With DFT (r2SCAN), we obtain for Ga4Co4La3 (No. 217) an enthalpy of formation of -0.39 eV/atom.
Calculations on TiWB4 (Immm) with DFT (r2SCAN) yield an enthalpy of formation of -0.66 eV/atom.
With LAK, we obtain for rock-salt CsF (No. 225) an enthalpy of formation of -2.95 eV/atom. Experimentally, CsF (Fm-3m) has a formation enthalpy of -554.67 kJ/mol (298 K).
With DFT-PBEsol, we obtain for HfPdCuGa2 (I-4m2) an enthalpy of formation of -0.38 eV/atom.
With r2SCAN+rVV10, we obtain for GdPSeS3 (No. 11) an enthalpy of formation of -1.16 eV/atom.
Calculations on HoSm2Tl3Te6 (No. 12) with r2SCAN+rVV10 yield an enthalpy of formation of -1.24 eV/atom.
Calculations on PbMg2Se2Te (No. 36) with hybrid DFT (HSE06) yield an enthalpy of formation of -1.00 eV/atom.
With vdW-DF-cx, we obtain for NaSi (No. 156) an enthalpy of formation of 0.02 eV/atom.
Calculations on Nb7BiB8O32 (No. 121) with r2SCANh yield an enthalpy of formation of -2.64 eV/atom.
Calculations on Co3Fe (No. 139) with DFT (r2SCAN) yield an enthalpy of formation of 0.00 eV/atom.
Calculations on TlCa2PuCl8 (P2/m) with r2SCAN+rVV10 yield an enthalpy of formation of -2.38 eV/atom.
With DFT (r2SCAN), we obtain for Pd5YS (No. 123) an enthalpy of formation of -0.62 eV/atom.
Calculations on SrMgSn6 (Amm2) with DFT (r2SCAN) yield an enthalpy of formation of -0.14 eV/atom.
Calculations on Ge5SnS5Se (P3m1) with MACE-MPA-0 (machine-learned potential) yield an enthalpy of formation of -0.24 eV/atom.
Calculations on Ni12WGe3 (No. 123) with DFT (r2SCAN) yield an enthalpy of formation of -0.17 eV/atom.
Calculations on BaSi6N8 (No. 44) with r2SCAN+rVV10 yield an enthalpy of formation of -1.38 eV/atom.
With DFT (r2SCAN), we obtain for Zr2Ge (No. 139) an enthalpy of formation of -0.76 eV/atom.
With DFT (r2SCAN), we obtain for ZnCuYCa (No. 216) an enthalpy of formation of -0.19 eV/atom.
With DFT (r2SCAN), we obtain for Sn3Sc5Si (No. 193) an enthalpy of formation of -0.77 eV/atom.
With mBEEF, we obtain for AlIn6P3As4 (No. 160) an enthalpy of formation of -0.04 eV/atom.
With DFT-PBEsol, we obtain for MoI2 (No. 64) an enthalpy of formation of -0.40 eV/atom. Experimentally, it has a formation enthalpy of -105 kJ/mol.
With r2SCAN+rVV10, we obtain for rock-salt BaTe an enthalpy of formation of -2.11 eV/atom. Experimentally, it has a formation enthalpy of -266 kJ/mol (NaCl type (B1), 298 K).
Calculations on Zr2Co3Ni (R-3m) with DFT-PBEsol yield an enthalpy of formation of -0.38 eV/atom.
With LAK, we obtain for Pt3Se2S6 (P1) (remark: doubtful: it includes the strain energy of another functional's geometry) an enthalpy of formation of -0.17 eV/atom.